DFT results

a Sc₂ZrRe₃Os₂(011̄1) slab (space group R3̄m, #166) was studied in DFT-r2SCAN, where its γ_surf equals 2.75 J m-2.

The (101) surface of TaAgAu (space group P4/nmm) (ending in TaAg over 2 Au) was studied in DFT-r2SCAN, where its γ_surf equals 1.71 J m-2.

a Co₇NiSi₁₆(111) slab (space group Fm3̄m, #225) (spin polarization neglected) was studied in DFT-r2SCAN, where its γ_surf equals 1.66 J m-2.

Within DFT-PBEsol, the (110) surface of W5Mo3 (space group P4/mmm) (8.9 Å film) is found to have a γ_surf of 3.42 J m-2.

Within DFT-r2SCAN, an YSc₃O(100) slab (space group P2₁/c, #14) (terminated by Y over Sc) is found to have a γ_surf of 1.22 J m-2.

Within DFT-r2SCAN, a C40 HfSn₂(112̄0) slab is found to have a γ_surf of 1.18 J m-2.

an ordered Hf₀.₅Zr₀.₅(112̄1) slab (space group P6̄m2, #187) was studied in DFT-r2SCAN, where its γ_surf equals 2.12 J m-2.

Within DFT-r2SCAN, a BiCuOS(103) slab (space group P4/nmm, #129) (remark: may be polar) is found to have a γ_surf of 0.63 J m-2.

Within DFT-HSE06, a HfIrAl₂(010) slab (space group Cmcm, #63) (film thickness 19.1 Å) (remark: doubtful: it includes the strain energy of another functional's geometry) is found to have a γ_surf of 1.96 J m-2.

a Fe₂Co₃(107) slab (space group I4/mmm, #139) was studied in DFT-r2SCAN, where its γ_surf equals 2.81 J m-2.

Within r2SCAN+rVV10, a MgMnSe₂(112) slab (space group P4̄m2, #115) (terminated by MgMnSe₂ over MgMnSe₂) is found to have a γ_surf of 0.64 J m-2.

The (10-10) surface of Mg5Bi (space group P-62m) (19.2 Å film) was studied in DFT-PBEsol, where its γ_surf equals 0.72 J m-2.

Within DFT-r2SCAN, the (100) surface of AlSbO4 (space group Cmmm) is found to have a γ_surf of 0.81 J m-2.

Within DFT-r2SCAN, a RuIr₂Ge₇(111) slab (space group I4/mmm, #139) is found to have a γ_surf of 1.06 J m-2.

The (310) surface of W3Ni2N (space group P4132) (no spin) was studied in DFT-r2SCAN, where its γ_surf equals 2.77 J m-2.

a MgTaOs₂(100) slab (space group Fm3̄m, #225) was studied in DFT-r2SCAN, where its γ_surf equals 2.92 J m-2.

a WSnS₃Te(010) slab (space group Imm2, #44) (film thickness 8.7 Å) was studied in PET-OMAD-S (machine-learned potential), where its γ_surf equals 0.17 J m-2.

a ScNi₂Cu₄(101) slab (space group I4/mmm, #139) (film thickness 7.4 Å) was studied in DFT-PBEsol, where its γ_surf equals 2.03 J m-2.

a WBSe₃(112̄0) slab (space group R3m, #160) was studied in r2SCAN+rVV10, where its γ_surf equals 1.50 J m-2.

Within vdW-DF-cx, the (001) surface of ScTiSi (space group P4/nmm) (14.3 Å film) is found to have a γ_surf of 1.32 J m-2.

Within r2SCAN+rVV10, a Ba₂W₂N₅(001) slab (space group C2/m, #12) is found to have a γ_surf of 0.71 J m-2.

Within DFT-r2SCAN, a MgAl₂SnN₄(211) slab (space group P4̄2₁c, #114) (remark: may be polar) is found to have a γ_surf of 2.53 J m-2.

Within r2SCAN+rVV10, an In₂Sn(202̄1) slab (space group P3̄m1, #164) (remark: perhaps lowered by a distortion) is found to have a γ_surf of 0.46 J m-2.

Within r2SCAN+rVV10, a monoclinic Sr₂ScSbO₆(010) slab (film thickness 5.7 Å) is found to have a γ_surf of 1.56 J m-2.

a Bi₁₅GaO₂₄(101̄) slab (space group P1, #1) was studied in DFT-r2SCAN, where its γ_surf equals 0.22 J m-2.

Within r2SCAN+rVV10, a beta-HgS(210) slab (space group F4̄3m, #216) is found to have a γ_surf of 0.41 J m-2.

a TiMo₂(123̄1) slab (space group P3̄m1, #164) was studied in DFT-r2SCAN, where its γ_surf equals 2.81 J m-2.

a Ti₄Mn₂InAl(110) slab (space group P4̄m2, #115) was studied in DFT-r2SCAN, where its γ_surf equals 1.93 J m-2.

Within r2SCAN+rVV10, a Ba₂As(211) slab (space group I4/mmm, #139) is found to have a γ_surf of 0.49 J m-2.

Within DFT-r2SCAN, a Cu₂GeS₃(010) slab (space group Imm2, #44) (terminated by CuS over GeS) is found to have a γ_surf of 0.38 J m-2.

Within r2SCAN+rVV10, a CsZn₄Ga₅Se₁₂(111̄) slab (space group P1, #1) (alternative termination) is found to have a γ_surf of 0.60 J m-2.

Within r2SCAN+rVV10, a Tl₂Se(0001) slab (space group P6₃/mmc, #194) is found to have a γ_surf of 0.15 J m-2.